Calculated properties

* AgZnGaSe3 [Cm]: DFT-HSE06 calculated band-gap energy 1.14 eV
* orthorhombic CrLa2BaN4 [Cmcm, orthorhombic]: DFT-r2SCAN (remark: has imaginary modes) phonon ω_min (imaginary modes negative) -41 1/cm
* monoclinic Ir3Rh3Ca2B4 [P2/m, monoclinic]: DFT-r2SCAN C46 -2.5 GPa
* CaLaPdCu [Amm2]: WC density of electronic states g(E) within roughly 0.2 eV on either side of the Fermi level 0.700 states/eV per atom, average vF 3.785 10⁵ m/s
* tetragonal PdNiYSi2 [I-4m2, tetragonal]: DFT-r2SCAN volume-normalized absorption cross section of a small nanosphere in water (400–700 nm) 22 μm²/μm³, volume-normalized absorption cross section of a small nanosphere in water (700–1350 nm) 6.5 μm²/μm³
* hexagonal SnCuTb3S7 [P6_3, hexagonal]: DFT-r2SCAN 298 K rms displacement ⟨u_c²⟩^(1/2) of terbium atoms 0.105 Å, root mean square atomic displacement (Tb, ⊥ c, 298 K) 0.095 Å, 298 K rms displacement ⟨u_c²⟩^(1/2) of copper atoms 0.170 Å, root mean square atomic displacement (Cu, ⊥ c, 298 K) 0.096 Å, 298 K rms displacement ⟨u_c²⟩^(1/2) of tin atoms 0.079 Å, root mean square atomic displacement (Sn, ⊥ c, 298 K) 0.099 Å
* rhombohedral SnLiS2 [R-3m, rhombohedral]: DFT-r2SCAN 5s orbital population per Sn atom (occupied states) 1.6, tin 5s band centre (filled states only, Fermi level at zero) -6.51 eV, 5p orbital population per Sn atom (occupied states) 1.8, 3p orbital population per S atom (occupied states) 4.8, sulfur 3p band centre (filled states only, Fermi level at zero) -3.53 eV
* monoclinic Al3YN4 [Cm, monoclinic], nickel at the aluminum position: r2SCAN, against HSE06's band edges acceptor ionization energy 1.67 eV, distance of the deepest charge transition level from the closer band edge 1.67 eV
* amorphous GeSbTe (atomic ratio Ge:Sb:Te = 5:33:62): r2SCAN+rVV10 (remark: a learned potential made the glass) dielectric constant (electronic part) 19.8, ε(0) 52.8
* tetragonal Al2PdPt2MnTi2 [P-4m2, tetragonal], neutral platinum vacancy defect (next to 4 Al, 4 Pd and 4 Ti), 32-atom host supercell, chemical potentials taken from the elemental phases: DFT-r2SCAN (remark: doubtful: it includes the strain energy of another functional's geometry) formation energy E_f 2.17 eV
* orthorhombic Ga3ZnY2 [Fmmm, orthorhombic]: DFT-r2SCAN volume-normalized absorption cross section of a small nanosphere in water (400–700 nm) 15 μm²/μm³, volume-normalized absorption cross section of a small nanosphere in water (700–1350 nm) 7.1 μm²/μm³
* monoclinic AuAg8Pd2 [C2/m, monoclinic]: DFT-r2SCAN Pd–Ag nearest-neighbor distance 2.82 Å, closest Ag–Ag contact distance 2.84 Å, Ag–Au nearest-neighbor distance 2.88 Å
* trigonal Ga2CrTi3C2 [P3m1, trigonal]: DFT-r2SCAN Cr–C nearest-neighbor distance 2.03 Å, Ti–C nearest-neighbor distance 2.09 Å, Cr–Ga nearest-neighbor distance 2.70 Å, Ti–Ga nearest-neighbor distance 2.80 Å
* orthorhombic BaZnF4(010)/tetragonal CuGaSe2(101) interface: r2SCAN+rVV10 with HSE06 band edges valence band offset (BaZnF4 relative to CuGaSe2) -4.02 eV, conduction band offset (BaZnF4 relative to CuGaSe2) 1.78 eV
* orthorhombic AlMg4Ba [Pmma, orthorhombic]: DFT-r2SCAN R at λ = 450 nm 73 %, R at λ = 550 nm 70 %, R at λ = 633 nm 67 %, R at λ = 650 nm 67 %
* tetragonal Au4PdNb5 [P4/mmm, tetragonal]: DFT-r2SCAN free-carrier plasma frequency 6.31 eV, root-mean-square Fermi velocity 6.05 ×10⁵ m/s, ρ0λ product 8.05 ×10⁻¹⁶ Ω m², lowest plasma frequency ωp 4.91 eV, max. plasma freq. 6.91 eV, ρ0λ along the best axis 6.41 ×10⁻¹⁶ Ω m²
* cubic RhDy2Li [Fm-3m, cubic], (1 0 0) slab, same orientation, cut at a different position: DFT-PBEsol surface energy σ 1.22 J/m2
* BaGa3SbO5 [P1]: DFT-r2SCAN ρ 5.62 g/cm³, energy above the convex hull of competing phases 70 meV per atom, cohesive energy per atom 4.75 eV atom⁻¹, DOS at EF 0.08 per eV per atom
* rhombohedral lead zirconate titanate 50/50 (Pb2ZrTiO6) [R3m, rhombohedral], cerium at the lead position, 3a position with (x, y, z) = (0, 0, 0.5): r2SCAN with HSE06 band edges (remark: further charges may be stable) E_ZPL (electron capture, initial charge +2) 2.26 eV, dFC (electron capture, initial charge state +2) 0.87 eV, average phonon energy for electron capture in charge state +2 50 meV, lower bound on the Huang–Rhys factor S for electron capture in charge state +2 17.4, classical barrier for nonradiative electron capture in the +2 charge state 0.56 eV, emission peak energy for radiative electron capture in charge state +2 1.39 eV
* W3S2 [I4/mmm]: DFT (LDA) density of electronic states g(E) within roughly 0.2 eV on either side of the Fermi level 0.737 states/eV per atom
* La2Ni4GeSi3 [P-4m2]: DFT-r2SCAN EFG tensor eigenvalue Vzz for La 4.79 ×10²¹ V/m², quadrupole asymmetry parameter for lanthanum 0.18, magnitude of CQ(La) 23.9 MHz, highest La NQR frequency 5.09 MHz, EFG tensor eigenvalue Vzz for Ge -11.0 ×10²¹ V/m², quadrupole asymmetry parameter for germanium 0.00
* rhombohedral Hf2SrBaO6 [R3, rhombohedral], at a pressure of 10 GPa: DFT (LDA) calculated band-gap energy 4.51 eV
* monoclinic CH7N7O4 [Pc, monoclinic], -1% (001) biaxial strain: DFT (LDA) (remark: doubtful) hole effective mass mh* harmonically averaged over directions 4.016 mₑ
* cubic BeS(110)/hexagonal Na3As(10-10) interface, lattice match 2: r2SCAN+rVV10 with HSE06 band edges valence band offset (BeS relative to Na3As) -2.64 eV, conduction band offset (BeS relative to Na3As) 0.725 eV
* Fe2Zn3 [I4/mmm]: DFT-r2SCAN magnetic polarization J 0.93 T, Fermi-level spin polarization -27 %
* tetragonal Ga2SiS [I-42d, tetragonal], native silicon interstitial, in the growth limit that most favours this defect: r2SCAN with HSE06 band edges E_form (EF at midgap) 3.05 eV
* rhombohedral SrCN2(01-12) on a palmierite-type Ba3P2O8(0001) substrate: r2SCAN+rVV10 work of separation W_sep 0.47 J/m2, shortest nearest-neighbour distance across the interface 2.72 Å, interface dipole 1.31 eV
* monoclinic RaTlNaO3 [C2/c, monoclinic]: DFT-r2SCAN EFG tensor eigenvalue Vzz for Na -0.70 ×10²¹ V/m², quadrupole asymmetry parameter for sodium 0.99, magnitude of CQ(Na) 1.75 MHz, highest Na NQR frequency 1.01 MHz, EFG tensor eigenvalue Vzz for Tl -17.2 ×10²¹ V/m², quadrupole asymmetry parameter for thallium 0.86
* Ru2GaGe [Fm-3m]: PET-OMat-S (machine-learned potential) lowest zone-center optical phonon frequency (negative if imaginary) 145.7 1/cm
* Rh2MgIn [P4/mmm]: DFT-r2SCAN lowest zone-center optical phonon frequency (negative if imaginary) 137.2 1/cm
* hexagonal GaIrFe [P-62m, hexagonal]: DFT-r2SCAN net magnetization 1.15 μB per atom
* monoclinic Al9Fe3Ca2 [C2/c, monoclinic]: DFT-r2SCAN average Bader charge of Ca 1.28 e, average Bader charge of Fe -2.35 e, average Bader charge of Al 0.50 e